In experiments on As4O6 (Fd-3m), the cohesive energy is 4.1007 eV per atom (arsenolite, 0 K). With diffusion Monte Carlo on cohesion (with LDA's fixed nodes), we obtain for cubic tetraarsenic hexoxide a DMC atomization energy per atom of 4.09 eV atom⁻¹.